## trigonal ordered Cd0.5Hg0.25Zn0.25S in P3m1
rMS-RPBEl results
cell volume: 197.6 Å³
number of atoms in the cell: 8

## triclinic CaAsP2 in P-1
DFT-r2SCAN results
cell volume: 170.2 Å³
number of atoms in the cell: 8
volume per atom: 21.27 Å³

## monoclinic PbSi5N8 in Pm
GFN1-xTB (tight binding) results
cell volume (Z = 1): 172.8 Å³
volume per atom: 12.34 Å³

## hexagonal Lu2InC in P63/mmc
DFT-PBEsol results
cell volume (8 atoms): 162.8 Å³
volume per atom: 20.35 Å³

## MgBeSiC2 in P3m1
DFT-r2SCAN results
cell volume: 47.40 Å³
number of formula units Z: 1

## B2 titanium aluminide
DFT-PBEsol results
cell volume (Z = 1): 31.44 Å³

## cubic silver oxide
DFT-r2SCAN results
cell volume (Z = 2): 107.4 Å³

## tetragonal Mn2Au in I4/mmm
DFT-r2SCAN results
cell volume: 93.66 Å³
number of atoms in the cell: 6
volume per atom: 15.61 Å³

## β′-CdAg
DFT-PBE results
cell volume (2 atoms): 37.74 Å³
volume per atom: 18.87 Å³

## tetragonal potassium tetrafluorocobaltate(II) (K2CoF4) in I4/mmm
r2SCAN+U results
cell volume (Z = 2): 253.0 Å³

## CoPtSi4 in P4/mmm
DFT-r2SCAN results
cell volume: 84.48 Å³
number of formula units Z: 1
volume per atom: 14.08 Å³

## rhombohedral Mo2ZnC in R3m
DFT-r2SCAN results
cell volume (hexagonal axes, Z = 3): 157.2 Å³